Computed values

Compound  Space group  Functional  Bulk modulus [GPa]
tetragonal Gd1 Ge1 H1 Sc1  I4/mmm, #139  r²SCAN  78
Ba5Au5Zn2  C2/m  r²SCAN  32
Ca2MgPt4Ga3  P-4m2  r²SCAN  111
triclinic Hf3 Lu4 O12  P-1, #2  r²SCAN  185